Computed values

## post-perovskite sodium magnesium fluoride
HSE06 results
calculated band gap: 9.3 eV

## rhombohedral MnCo$_{7}$As$_{24}$ (space group R$\bar{3}$)
HSE06 results
calculated band gap: 0.0 eV

## orthorhombic Rb$_{2}$Li$_{2}$ZnCdSe$_{4}$ (space group C222)
GW (G0W0 from r²SCAN) results
calculated band gap: 3.2 eV

## orthorhombic CsCuAu$_{4}$ (space group Cmmm)
r²SCAN results
calculated band gap: 0.0 eV

## orthorhombic SrMgPdSnGe (space group C222$_{1}$)
r²SCAN+rVV10 results
calculated band gap: 0.0 eV

## cubic LiScAuAl (space group F$\bar{4}$3m)
SCAN results
calculated band gap: 0.5 eV

## monoclinic GeSiON$_{2}$ (space group P2$_{1}$)
HSE06 results
calculated band gap: 5.5 eV

## Ba2Cu6P3 (space group P-62m), (10-10) surface, 13.3 Å film
HSE06 results
calculated band gap: 0.0 eV

## romarchite (tin monoxide)
HSE06 results
calculated band gap: 0.3 eV
measured: band gap = 0.7 eV (indirect, approximate)

## rhombohedral CoGaCr$_{2}$O$_{6}$ (space group R3)
HSE06 results
calculated band gap: 3.5 eV

## monoclinic Na$_{2}$MgZrSeS$_{3}$ (space group Pm)
HSE06 results
calculated band gap: 1.8 eV

## cubic platinum(II,IV) oxide (Pt$_{3}$O$_{4}$) (space group Pm$\bar{3}$n)
HSE06 results
calculated band gap: 0.0 eV

## tetragonal Cu$_{2}$CrS$_{4}$ (space group I$\bar{4}$2m), under 8 GPa pressure
HSE06 results
calculated band gap: 1.1 eV

## orthorhombic ZnGaAlO$_{4}$ (space group Imma)
r²SCAN results
calculated band gap: 3.9 eV

## monoclinic SnSi$_{2}$GeSe$_{8}$ (space group C2)
HSE06 results
calculated band gap: 2.6 eV

## cubic Cs$_{3}$SeO$_{4}$H (space group P$\bar{4}$3m)
AM05 results
calculated band gap: 1.8 eV